First-principles data

barium copper sulfide (BaCu2S2) [Pnma] / r²SCAN shifted to the HSE06 gap / static index of refraction (electronic only) 2.69 / electronic dielectric constant 7.24 / optical constant n at 589 nm 3.02 / zero-frequency electronic birefringence Δn(0) 0.175 / optical birefringence at 589 nm 0.242 / photon energy at which the direct absorption coefficient reaches 1 μm⁻¹ 2.19 eV
lithium selenide (LiSe2) [P2_1/c] / PET-MAD-S 1.6 (machine-learned potential) / min. optical phonon freq. at Γ (imag. as negative) -94.73 cm-1
Sc2Al2GeO8 [C2/m] / r²SCAN+D3(BJ) (remark: doubtful: it includes the strain energy of another functional's geometry) / excess enthalpy over a mechanical mixture of C2/m Al4GeO8 and C2/m Sc4GeO8 67.68 meV/atom
Cs5AgO2Te [P4/mmm] / PBEsol / volume 37.8 Å³ per atom
GaAl6N4As3 [R3m] / BEEF-vdW / DOS within ~0.4 eV of E_F 0.122 states/eV per atom
NiPS3 [R-3] / r²SCAN+rVV10 / electric field gradient V_zz at S 17.5 ×10²¹ V/m² / η of the EFG at S 0.06 / magnitude of e²qQ/h at the S site 29.3 MHz / highest zero-field quadrupole resonance frequency of the S nuclei 14.7 MHz
Hf-Pd-Zn compound Hf2Pd3Zn [P4mm] / the Boltzmann equation for a metal (r²SCAN, scaled by Ziman's formula, with PBEsol's spin-orbit correction) / r2SCAN Ziman electron-phonon resistivity at 77 K, SOC-corrected where applicable 4.79 micro-ohm cm
aluminum arsenide, migration of the Mg_Al–V_Al pair, 4- charge state / HSE06 (remark: The guest and the vacancy have formal charges of one sign, so they may repel, and be kept together only by the definition; In r2SCAN a form with the empty site further from the guest, or the host further rearranged, lies up to 0.3 eV below the lowest compact form; The r2SCAN search in 216 sites also met a path whose top is at only about 1.5 eV) / migration barrier for 3D percolation 1.80 eV / highest TS energy among impurity hops 0.90 eV
KAg2SbS4 [I-42m], on the r2SCAN+rVV10 structure / an optimally tuned hybrid with spin-orbit coupling / calculated minimum vertical gap between the valence and conduction bands 2.51 eV
hafnium titanium tin carbide (HfTi3Sn2C6) [P3m1] / r2SCAN (remark: without LO-TO splitting) / ω_max(Γ) 749 cm-1
indium bismuthide [P-6m2], uniaxial strain ε = -2% along [0001] / r²SCAN+D3(BJ) / mean Fermi velocity ⟨v_F⟩ 10.40 10⁵ m/s
lithium yttrium uranium selenide (Li3Y2USe6) [C2/m] / r2SCAN / ΔE_hull 14 meV/atom / cohesive energy E_c 4.63 eV/atom / density ρ 5.30 g/cm3 / heat of formation with spin-orbit effects included -1.814 eV/atom
actinium cobalt oxide (Ac3CoO6) [Cmc2_1] / r²SCAN+U / density-of-states mass of conduction electrons 8.8 m₀ / effective density of states in the conduction band at 300 K 6.6e+20 cm^-3 / gap to the next-higher conduction band in the same spin channel 0.00 eV / energy offset to the CBM of the other spin channel 1.65 eV / hole mass 6.9 m₀ / valence band DOS mass 5.3 m₀
carbon dioxide phase I, uniaxial strain ε = +3% along [110] / r²SCAN+D3(BJ) / strain energy 0.525 meV/atom / uniaxial tensile stress (negative in compression) 0.441 GPa
ordered RbCl0.25Br0.75 [Pm-3m] / HSE06 / enthalpy of formation -1.96 eV/atom
nickel cobalt oxide (NiCoO2) [R-3m], +3.6% biaxial strain parallel to (0001) / HSE06 / volume 10.0 Å³ per atom